Rb2AuBr5 (I4mm) by r2SCAN+rVV10 => energy above hull 28 meV/atom, cohesive energy 2.72 eV/atom, density 4.65 g/cm³, formation energy with spin-orbit coupling -1.109 eV/atom
strontium cobalt uranium oxide (Sr2CoUO6) (P2_1/c) by r2SCAN+U => energy above hull 12 meV/atom, density 6.82 g/cm³
francium silver titanium selenide (Fr2Ag2TiSe4) (C222) by r2SCAN+rVV10 => energy above hull 0.0 meV/atom, density 6.12 g/cm³, formation energy with spin-orbit coupling -1.079 eV/atom
CoInZrSe3 (Cmcm) by r2SCAN => energy above hull 105 meV/atom, cohesive energy 4.31 eV/atom, density 5.95 g/cm³
potassium magnesium hydride (K3Mg2H7) (I4/mmm) by r2SCAN => energy above hull 0.0 meV/atom, cohesive energy 2.22 eV/atom, density 1.67 g/cm³
PrMnGeO5 (P-1) by r2SCAN+U (remark: 4f levels left out) => energy above hull 0.0 meV/atom, density 5.76 g/cm³, net moment without 4f moments 0.00 μB per formula unit
K2TlSbCl6 (R3) by r2SCAN+rVV10 => energy above hull 48 meV/atom, cohesive energy 3.07 eV/atom, density 3.16 g/cm³, formation energy with spin-orbit coupling -1.562 eV/atom
Rb2Al2O(AsO4)2 (P-1) by r2SCAN => energy above hull 21 meV/atom, cohesive energy 4.90 eV/atom, density 3.49 g/cm³
C6H10N4O4 (P-1) by r2SCAN+rVV10 => energy above hull 109 meV/atom, cohesive energy 4.69 eV/atom, density 1.57 g/cm³
Fe5O3F7 (C2) by r2SCAN+U => energy above hull 43 meV/atom, density 4.44 g/cm³
sodium lithium cerium sulfide (NaLiCeS3) (P2_1/m) by r2SCAN => energy above hull 37 meV/atom, cohesive energy 4.34 eV/atom, density 3.35 g/cm³
Rb7O2Cl3 (I4/mmm) by r2SCAN+rVV10 => energy above hull 51 meV/atom, cohesive energy 2.95 eV/atom, density 3.16 g/cm³
C14H18N3OP (Cmc2_1) by r2SCAN+rVV10 => energy above hull 137 meV/atom, cohesive energy 4.79 eV/atom, density 1.39 g/cm³
rubidium thallium telluride (Rb3TlTe2) (Ibam) by r2SCAN+rVV10 => energy above hull 38 meV/atom, cohesive energy 2.60 eV/atom, density 4.61 g/cm³, formation energy with spin-orbit coupling -0.942 eV/atom
rubidium cobalt plutonium oxide (Rb2CoPu3O12) (P-1) by r2SCAN+U => energy above hull 72 meV/atom, density 6.72 g/cm³
GeCl2·2H2O (P2_1/c) by r2SCAN+rVV10 => energy above hull 0.0 meV/atom, cohesive energy 3.47 eV/atom, density 2.40 g/cm³